DFT results

At the Vashishta (force field) level, orthorhombic tridymite (O2Si) [C2221] shows a conventional cell volume of 344.7 Å³, a number of formula units Z of 8 and a volume per atom of 14.36 Å³.

According to DFT (r2SCAN), Mo5Ta4 [I4/mmm] has a conventional cell volume of 298.4 Å³, a number of atoms in the cell of 18 and a volume per atom of 16.58 Å³.

According to PET-MAD-S 1.6 (machine-learned potential), FO2Ta [P42/mmc] has a conventional cell volume of 119.8 Å³ and a number of atoms in the cell of 8.

At the DFT (r2SCAN) level, As2BiLu3 [P-3m1] shows a conventional cell volume of 149.7 Å³ and a number of formula units Z of 1.

At the DFT-PBE level, GeMoSi [I4mm] shows a conventional cell volume (Z = 2) of 86.78 Å³.

According to DFT-PBEsol, NbTa4V2 [Cmmm] has a conventional cell volume (14 atoms) of 231.5 Å³.

At the DFT-PBEsol level, BaCdLa2O5 [Immm] shows a conventional cell volume (Z = 2) of 299.7 Å³.

According to r²SCAN+rVV10, C2H3KN8O2 [P-1] has a conventional cell volume of 339.2 Å³ and a number of atoms in the cell of 32.

At the DFT (r2SCAN) level, Se4TiZr [P-4m2] shows a conventional cell volume of 137.0 Å³, a number of formula units Z of 1 and a volume per atom of 22.84 Å³.

At the DFT-PBEsol level, AlB2-type B2Ti shows a conventional cell volume (Z = 1) of 25.13 Å³ and a volume per atom of 8.376 Å³.

At the DFT-PBEsol level, AsLi3 [P6/mmm] shows a conventional cell volume of 85.08 Å³, a number of formula units Z of 1 and a volume per atom of 21.27 Å³.

At the GAM level, S2Se2Sn5Te [R3m] (remark: doubtful: it relaxed to a cell whose proportions differ from the given one's by over 8%) shows a conventional cell volume (hexagonal axes) of 992.7 Å³ and a number of atoms in the cell of 30.

According to DFT (LDA), tetragonal CuZr2 has a conventional cell volume (6 atoms) of 109.3 Å³.

According to DFT-PBEsol, Pd2Si3 [P63/mmc] has a conventional cell volume of 155.6 Å³ and a number of atoms in the cell of 10.

At the DFT-PBEsol level, BaSr3Ag4Se6 [Cm] shows a conventional cell volume of 710.1 Å³, a number of atoms in the cell of 28 and a volume per atom of 25.36 Å³.

According to r²SCAN+U, BaO9V4 [P2/c] has a conventional cell volume (28 atoms) of 336.6 Å³.